Simulation summary

Lu3O2F5 (space group Pnma) by r2SCAN shifted to the HSE06 gap -> n∞ 1.72, optical permittivity ε_opt 2.97, RI at 589 nm 1.74, birefringence Δn at long wavelengths 0.026, Δn at 589 nm 0.027, reciprocal dispersive power 75
La4MnSe7 (space group #8) by r2SCAN+rVV10 shifted to the HSE06 gap -> n∞ 2.66, optical permittivity ε_opt 7.09, RI at 589 nm 2.92, birefringence Δn at long wavelengths 0.065, Δn at 589 nm 0.097, direct absorption edge (α = 1 μm⁻¹) 2.21 eV
NaMgBeF5 (space group C2/c) by r2SCAN shifted to the HSE06 gap -> n∞ 1.34, optical permittivity ε_opt 1.80, RI at 589 nm 1.35, birefringence Δn at long wavelengths 0.004, Δn at 589 nm 0.004, reciprocal dispersive power 130
KLaMgS3 (space group #62) by r2SCAN+rVV10 shifted to the HSE06 gap -> n∞ 2.16, optical permittivity ε_opt 4.67, RI at 589 nm 2.25, birefringence Δn at long wavelengths 0.009, Δn at 589 nm 0.005, reciprocal dispersive power 17
Rb3Pr2NdO6 (space group #12) by r2SCAN shifted to the HSE06 gap -> n∞ 1.86, optical permittivity ε_opt 3.46, RI at 589 nm 1.89, birefringence Δn at long wavelengths 0.084, Δn at 589 nm 0.091, reciprocal dispersive power 35
BiInAl2Se6 (space group #15) by r2SCAN+rVV10 shifted to the HSE06 gap -> n∞ 2.89, optical permittivity ε_opt 8.36, RI at 589 nm 3.45, birefringence Δn at long wavelengths 0.093, Δn at 589 nm 0.413, direct absorption edge (α = 1 μm⁻¹) 2.09 eV
Li4Sc3PuSe8 (space group #166) by r2SCAN shifted to the HSE06 gap -> n∞ 2.62, optical permittivity ε_opt 6.85, RI at 589 nm 2.77, birefringence Δn at long wavelengths 0.240, Δn at 589 nm 0.388, direct absorption edge (α = 1 μm⁻¹) 1.76 eV
SrAuTeO6 (space group #5) by r2SCAN shifted to the HSE06 gap -> n∞ 2.20, optical permittivity ε_opt 4.83, RI at 589 nm 3.11, birefringence Δn at long wavelengths 0.385, Δn at 589 nm 1.989, direct absorption edge (α = 1 μm⁻¹) 2.09 eV